Calculated properties

- CuAuZnPbSe4 in I-4, on the lattice of CuAuZnGeSe4: PBEsol lowest optical phonon at the zone centre (negative if imaginary) 11.47 cm⁻¹
- C7H19Cl2N3OPtS in Cc: r²SCAN+rVV10 mean Bader charge (Cl) -0.58 e
- amorphous Ta2O5–Al2O3–La2O3 (52 mol% Ta2O5, 25 mol% Al2O3, 23 mol% La2O3): r²SCAN+rVV10 (remark: a learned potential made the glass) density 6.597 g/cm³, Young's modulus 91.810 GPa, mean coordination of the cations 5.765, mean bond length 2.105 Å, formation energy -3.265 eV/atom
- SrMgAgGa2 in Imm2: r2SCAN colour CIELAB (L*) 81, colour CIELAB (a*) -7, colour CIELAB (b*) 1, colour CIELAB (C*) 7
- Sb6S4Se2Te3 in Cm, sheet, 1 layer: rVV10 cleavage energy 0.4 J/m²
- LiSi2N3 in Cmc2_1, nitrogen monovacancy, position 4a, x/a = 0, y/b = 0.23, z/c = 0.57: r²SCAN with HSE06 band edges (remark: further charges may be stable) transition level above valence band (+3/+1) 0.30 eV, transition level below conduction band (+3/+1) 6.21 eV, transition level above valence band (+1/0) 3.92 eV, transition level below conduction band (+1/0) 2.59 eV, transition level above valence band (0/-1) 4.49 eV, transition level below conduction band (0/-1) 2.02 eV
- CaBi3Se6 in P2_1/m: r²SCAN+rVV10 states at Fermi level with spin-orbit coupling 0.38 per eV per atom
- KBrCl2 in R-3m: HSE06 formation energy -1.0 eV per atom